DFT results

Compound, Symmetry, Functional, E(lowest non-altermagnetic order) − E(lowest altermagnetic order) [meV per magnetic atom]
O6 Tc1 Ti2, P-421m, r2SCAN+U, -0.1
Ge1 Mn1 O3, R3c, r2SCAN, -7.4